Computed values

Task: estimate the r2SCAN with spin–orbit coupling result for conduction electrons in triclinic Li3B7O12 (P-1).
Answer: Seebeck coefficient α for a doping density of 1e+18/cm³ at 600 K -545 uV/K, Seebeck coefficient α for a doping density of 1e+19/cm³ at 600 K -348 uV/K, Seebeck coefficient α for a doping density of 1e+20/cm³ at 600 K -164 uV/K and Seebeck coefficient α for a doping density of 1e+21/cm³ at 600 K -42 uV/K

Task: estimate the r2SCAN with spin–orbit coupling result for p-type conduction in monoclinic GeSi2O6 (C2/c).
Answer: Seebeck coefficient α for a doping density of 1e+18/cm³ at 600 K 750 uV/K, Seebeck coefficient α for a doping density of 1e+19/cm³ at 600 K 552 uV/K, Seebeck coefficient α for a doping density of 1e+20/cm³ at 600 K 355 uV/K and Seebeck coefficient α for a doping density of 1e+21/cm³ at 600 K 174 uV/K

Task: estimate the r2SCAN with spin–orbit coupling result for conduction electrons in monoclinic Sr3B6O11F2 (P21).
Answer: Seebeck coefficient α for a doping density of 1e+18/cm³ at 600 K -522 uV/K, Seebeck coefficient α for a doping density of 1e+19/cm³ at 600 K -325 uV/K and Seebeck coefficient α for a doping density of 1e+20/cm³ at 600 K -146 uV/K

Task: estimate the HSE06 with spin–orbit coupling result for conduction electrons in cubic thallium scandium fluoride Tl3ScF6 (Fm-3m).
Answer: Seebeck coefficient α for a doping density of 1e+18/cm³ at 600 K -683 uV/K, Seebeck coefficient α for a doping density of 1e+19/cm³ at 600 K -485 uV/K, Seebeck coefficient α for a doping density of 1e+20/cm³ at 600 K -289 uV/K and Seebeck coefficient α for a doping density of 1e+21/cm³ at 600 K -106 uV/K

Task: estimate the HSE06 with spin–orbit coupling result for conduction electrons in orthorhombic SiO2 (Cmc21).
Answer: Seebeck coefficient α for a doping density of 1e+18/cm³ at 600 K -515 uV/K, Seebeck coefficient α for a doping density of 1e+19/cm³ at 600 K -319 uV/K and Seebeck coefficient α for a doping density of 1e+20/cm³ at 600 K -138 uV/K

Task: estimate the r2SCAN with spin–orbit coupling result for p-type conduction in trigonal calcium bismuth oxide CaBi2O6 (P-31m) (remark: The holes are so heavy that they may hop rather than move in bands, which the calculation assumes).
Answer: Seebeck coefficient α for a doping density of 1e+18/cm³ at 600 K 855 uV/K, Seebeck coefficient α for a doping density of 1e+19/cm³ at 600 K 657 uV/K, Seebeck coefficient α for a doping density of 1e+20/cm³ at 600 K 458 uV/K and Seebeck coefficient α for a doping density of 1e+21/cm³ at 600 K 262 uV/K

Task: estimate the r2SCAN with spin–orbit coupling result for p-type conduction in rhombohedral SnP2S6 (R3).
Answer: Seebeck coefficient α for a doping density of 1e+18/cm³ at 600 K 747 uV/K, Seebeck coefficient α for a doping density of 1e+19/cm³ at 600 K 549 uV/K, Seebeck coefficient α for a doping density of 1e+20/cm³ at 600 K 352 uV/K and Seebeck coefficient α for a doping density of 1e+21/cm³ at 600 K 171 uV/K

Q: What does HSE06 with spin–orbit coupling give for p-type conduction in monoclinic silver cadmium tin sulfide Ag2CdSnS4 (Pc)?
A: The Seebeck coefficient α for a doping density of 1e+18/cm³ at 600 K is 681 uV/K, the Seebeck coefficient α for a doping density of 1e+19/cm³ at 600 K is 483 uV/K, the Seebeck coefficient α for a doping density of 1e+20/cm³ at 600 K is 289 uV/K and the Seebeck coefficient α for a doping density of 1e+21/cm³ at 600 K is 119 uV/K.

Task: estimate the r2SCAN with spin–orbit coupling result for p-type conduction in rhombohedral rubidium dysprosium sulfide RbDyS2 (R-3m).
Answer: Seebeck coefficient α for a doping density of 1e+18/cm³ at 600 K 637 uV/K, Seebeck coefficient α for a doping density of 1e+19/cm³ at 600 K 440 uV/K, Seebeck coefficient α for a doping density of 1e+20/cm³ at 600 K 252 uV/K and Seebeck coefficient α for a doping density of 1e+21/cm³ at 600 K 103 uV/K

Task: estimate the HSE06 with spin–orbit coupling result for p-type conduction in orthorhombic intermetallic RuGa2 (Fddd).
Answer: Seebeck coefficient α for a doping density of 1e+18/cm³ at 600 K 376 uV/K, Seebeck coefficient α for a doping density of 1e+19/cm³ at 600 K 202 uV/K and Seebeck coefficient α for a doping density of 1e+20/cm³ at 600 K 96 uV/K

Task: estimate the HSE06 with spin–orbit coupling result for p-type conduction in double perovskite Sr2AlSbO6.
Answer: Seebeck coefficient α for a doping density of 1e+18/cm³ at 600 K 787 uV/K, Seebeck coefficient α for a doping density of 1e+19/cm³ at 600 K 588 uV/K, Seebeck coefficient α for a doping density of 1e+20/cm³ at 600 K 391 uV/K and Seebeck coefficient α for a doping density of 1e+21/cm³ at 600 K 199 uV/K

Task: estimate the r2SCAN with spin–orbit coupling result for holes in Mg2ZnO3 (Cmc21).
Answer: Seebeck coefficient α for a doping density of 1e+18/cm³ at 600 K 842 uV/K, Seebeck coefficient α for a doping density of 1e+19/cm³ at 600 K 643 uV/K, Seebeck coefficient α for a doping density of 1e+20/cm³ at 600 K 447 uV/K and Seebeck coefficient α for a doping density of 1e+21/cm³ at 600 K 261 uV/K

Task: estimate the HSE06 with spin–orbit coupling result for conduction electrons in tetragonal ordered BeSn0.5Si0.5P2 (I-4).
Answer: Seebeck coefficient α for a doping density of 1e+18/cm³ at 600 K -513 uV/K, Seebeck coefficient α for a doping density of 1e+19/cm³ at 600 K -322 uV/K, Seebeck coefficient α for a doping density of 1e+20/cm³ at 600 K -178 uV/K and Seebeck coefficient α for a doping density of 1e+21/cm³ at 600 K -79 uV/K

Task: estimate the HSE06 with spin–orbit coupling result for p-type conduction in tetragonal ordered BaZr0.25Ti0.75O3 (I4mm).
Answer: Seebeck coefficient α for a doping density of 1e+18/cm³ at 600 K 726 uV/K, Seebeck coefficient α for a doping density of 1e+19/cm³ at 600 K 527 uV/K, Seebeck coefficient α for a doping density of 1e+20/cm³ at 600 K 331 uV/K and Seebeck coefficient α for a doping density of 1e+21/cm³ at 600 K 151 uV/K

Task: estimate the r2SCAN with spin–orbit coupling result for conduction electrons in orthorhombic bismuth scandium oxide BiScO4 (Cmmm) (remark: The undoped crystal's own electrons and holes change the coefficient by 10 μV/K or more up to 10¹⁸ per cm³ at 900 K, and the second set's often at heavier doping and lower temperature too. Those values hang on the gap, and on giving electrons and holes the same relaxation time. r2SCAN usually makes a gap too narrow. HSE06 gives these bands a gap of 1.80 eV).
Answer: Seebeck coefficient α for a doping density of 1e+18/cm³ at 600 K -420 uV/K, Seebeck coefficient α for a doping density of 1e+19/cm³ at 600 K -230 uV/K and Seebeck coefficient α for a doping density of 1e+20/cm³ at 600 K -84 uV/K

Q: What does HSE06 with spin–orbit coupling give for conduction electrons in beta-Ag2Te?
A: The Seebeck coefficient α for a doping density of 1e+18/cm³ at 600 K is -20 uV/K and the Seebeck coefficient α for a doping density of 1e+19/cm³ at 600 K is -55 uV/K.

Q: What does r2SCAN with spin–orbit coupling give for conduction electrons in orthorhombic SrCuScSe2S (Cmcm) (remark: The undoped crystal's own electrons and holes change the coefficient by 10 μV/K or more up to 10¹⁸ per cm³ at 900 K, and the second set's often at heavier doping and lower temperature too. Those values hang on the gap, and on giving electrons and holes the same relaxation time. r2SCAN usually makes a gap too narrow. HSE06 gives these bands a gap of 1.57 eV)?
A: The Seebeck coefficient α for a doping density of 1e+18/cm³ at 600 K is -550 uV/K, the Seebeck coefficient α for a doping density of 1e+19/cm³ at 600 K is -354 uV/K, the Seebeck coefficient α for a doping density of 1e+20/cm³ at 600 K is -173 uV/K and the Seebeck coefficient α for a doping density of 1e+21/cm³ at 600 K is -63 uV/K.

Q: What does r2SCAN with spin–orbit coupling give for p-type conduction in orthorhombic NbO(PO4) (Pna21)?
A: The Seebeck coefficient α for a doping density of 1e+18/cm³ at 600 K is 762 uV/K, the Seebeck coefficient α for a doping density of 1e+19/cm³ at 600 K is 563 uV/K, the Seebeck coefficient α for a doping density of 1e+20/cm³ at 600 K is 365 uV/K and the Seebeck coefficient α for a doping density of 1e+21/cm³ at 600 K is 169 uV/K.

Task: estimate the HSE06 with spin–orbit coupling result for p-type conduction in tetragonal tantalum phosphide TaP (I41md).
Answer: Seebeck coefficient α for a doping density of 1e+18/cm³ at 600 K -10 uV/K, Seebeck coefficient α for a doping density of 1e+19/cm³ at 600 K -5 uV/K, Seebeck coefficient α for a doping density of 1e+20/cm³ at 600 K 38 uV/K and Seebeck coefficient α for a doping density of 1e+21/cm³ at 600 K 44 uV/K

Q: What does r2SCAN with spin–orbit coupling give for p-type conduction in orthorhombic copper cobalt platinum sulfide CuCoPtS4 (Imma) (remark: The undoped crystal's own electrons and holes change the coefficient by 10 μV/K or more up to 10¹⁹ per cm³ at 600 K and up to 10²⁰ at 900 K, and the second set's often at heavier doping and lower temperature too. Those values, of which some even have their sign reversed, hang on the gap, and on giving electrons and holes the same relaxation time. r2SCAN usually makes a gap too narrow. HSE06 gives these bands a gap of 1.16 eV)?
A: The Seebeck coefficient α for a doping density of 1e+18/cm³ at 600 K is 102 uV/K, the Seebeck coefficient α for a doping density of 1e+19/cm³ at 600 K is 573 uV/K, the Seebeck coefficient α for a doping density of 1e+20/cm³ at 600 K is 394 uV/K and the Seebeck coefficient α for a doping density of 1e+21/cm³ at 600 K is 210 uV/K.

Q: What does HSE06 with spin–orbit coupling give for conduction electrons in triclinic BaAg2SnTeS3 (P1)?
A: The Seebeck coefficient α for a doping density of 1e+18/cm³ at 600 K is -470 uV/K, the Seebeck coefficient α for a doping density of 1e+19/cm³ at 600 K is -282 uV/K, the Seebeck coefficient α for a doping density of 1e+20/cm³ at 600 K is -153 uV/K and the Seebeck coefficient α for a doping density of 1e+21/cm³ at 600 K is -83 uV/K.

Task: estimate the HSE06 with spin–orbit coupling result for p-type conduction in cubic tungsten oxide WO3 (Pm-3m).
Answer: Seebeck coefficient α for a doping density of 1e+18/cm³ at 600 K 823 uV/K, Seebeck coefficient α for a doping density of 1e+19/cm³ at 600 K 624 uV/K, Seebeck coefficient α for a doping density of 1e+20/cm³ at 600 K 426 uV/K and Seebeck coefficient α for a doping density of 1e+21/cm³ at 600 K 228 uV/K

Q: What does HSE06 with spin–orbit coupling give for conduction electrons in monoclinic strontium vanadium oxide SrV2O6 (C2/c)?
A: The Seebeck coefficient α for a doping density of 1e+18/cm³ at 600 K is -797 uV/K, the Seebeck coefficient α for a doping density of 1e+19/cm³ at 600 K is -599 uV/K, the Seebeck coefficient α for a doping density of 1e+20/cm³ at 600 K is -402 uV/K and the Seebeck coefficient α for a doping density of 1e+21/cm³ at 600 K is -212 uV/K.

Task: estimate the HSE06 with spin–orbit coupling result for electrons in Li2La2Si3 (Cmcm).
Answer: Seebeck coefficient α for a doping density of 1e+18/cm³ at 600 K -14 uV/K, Seebeck coefficient α for a doping density of 1e+19/cm³ at 600 K -15 uV/K, Seebeck coefficient α for a doping density of 1e+20/cm³ at 600 K -23 uV/K and Seebeck coefficient α for a doping density of 1e+21/cm³ at 600 K -42 uV/K